DFT results

| Formula | Symmetry | Functional | Top of the phonon spectrum by PBEsol [cm⁻¹] | Most imaginary phonon (negative, or 0 if there is none) by PBEsol [cm⁻¹] | Lowest optical phonon at Γ (negative if imaginary) by PBEsol [cm⁻¹] | Mean frequency of Sn's vibrations by PBEsol [cm⁻¹] | Root-mean-square displacement of Sn along one axis at 298 K by PBEsol [Å] | Root-mean-square displacement of Sn along one axis at 0 K by PBEsol [Å] |
|---|---|---|---|---|---|---|---|---|
| SnPdDy | Pnma, no. 62 | PBEsol, harmonic | 202 | 0 | 55 | 133 | 0.088 | 0.0369 |